DFT results

Compound	Space group	Theory	Remark	n-type PF_max (averaged over directions, model fitted to full electron-phonon matrix elements) [μW/(cm K²)]
MgZrN2	I41/amd, no. 141	a model fitted to full electron-phonon transport (PBEsol, on bands fitted to HSE06's)	-	12
Pr(SH)2Br	P21/m, no. 11	a model fitted to full electron-phonon transport (PBEsol, on bands fitted to HSE06's)	not converged	2.8